Computed values

Calculations on Sr₃Cu₂Sn₄ [No. 12] with r²SCAN yield a plasma frequency ωp of 3.19 eV, an RMS Fermi velocity of 4.88 ×10⁵ m/s, a ρλ of 26.8 ×10⁻¹⁶ Ω m², a minimum plasma frequency of 1.92 eV, a maximum plasma frequency of 3.67 eV and a resistivity–mean free path product along the best axis of 19.7 ×10⁻¹⁶ Ω m².

With r²SCAN, we obtain for MoPd₁₂Au₃ [No. 123] a plasma frequency ωp of 3.28 eV, an RMS Fermi velocity of 2.74 ×10⁵ m/s, a ρλ of 15.5 ×10⁻¹⁶ Ω m², a minimum plasma frequency of 2.31 eV, a maximum plasma frequency of 3.67 eV and a resistivity–mean free path product along the best axis of 13.0 ×10⁻¹⁶ Ω m².

Calculations on Ca₆Rh₂Pd [No. 71] with r²SCAN yield a plasma frequency ωp of 2.44 eV, an RMS Fermi velocity of 3.55 ×10⁵ m/s, a ρλ of 31.5 ×10⁻¹⁶ Ω m², a minimum plasma frequency of 2.37 eV, a maximum plasma frequency of 2.47 eV and a resistivity–mean free path product along the best axis of 30.5 ×10⁻¹⁶ Ω m².

With r²SCAN, we obtain for Ca₂PtGa₁₀ [No. 139] a plasma frequency ωp of 5.02 eV, an RMS Fermi velocity of 8.62 ×10⁵ m/s, a ρλ of 17.7 ×10⁻¹⁶ Ω m², a minimum plasma frequency of 3.34 eV, a maximum plasma frequency of 5.68 eV and a resistivity–mean free path product along the best axis of 13.9 ×10⁻¹⁶ Ω m².

Calculations on VCrPd₆ [No. 123] with r²SCAN yield a plasma frequency ωp of 3.65 eV, an RMS Fermi velocity of 2.69 ×10⁵ m/s, a ρλ of 11.4 ×10⁻¹⁶ Ω m², a minimum plasma frequency of 3.01 eV, a maximum plasma frequency of 3.94 eV and a resistivity–mean free path product along the best axis of 9.84 ×10⁻¹⁶ Ω m².

Calculations on Sr₂Ni₂Cu₁₅ [No. 166] with r²SCAN yield a plasma frequency ωp of 4.34 eV, an RMS Fermi velocity of 5.00 ×10⁵ m/s, a ρλ of 13.9 ×10⁻¹⁶ Ω m², a minimum plasma frequency of 3.99 eV, a maximum plasma frequency of 4.95 eV and a resistivity–mean free path product along the best axis of 11.3 ×10⁻¹⁶ Ω m².

With r²SCAN, we obtain for Sr₈Y [No. 139] a plasma frequency ωp of 1.99 eV, an RMS Fermi velocity of 3.05 ×10⁵ m/s, a ρλ of 42.6 ×10⁻¹⁶ Ω m², a minimum plasma frequency of 1.69 eV, a maximum plasma frequency of 2.12 eV and a resistivity–mean free path product along the best axis of 37.0 ×10⁻¹⁶ Ω m².

With r2SCAN+rVV10, we obtain for Sr₂Pd₃AuBi₄ [No. 115] a plasma frequency ωp of 3.96 eV, an RMS Fermi velocity of 6.16 ×10⁵ m/s, a ρλ of 20.2 ×10⁻¹⁶ Ω m², a minimum plasma frequency of 3.04 eV, a maximum plasma frequency of 4.35 eV and a resistivity–mean free path product along the best axis of 17.1 ×10⁻¹⁶ Ω m².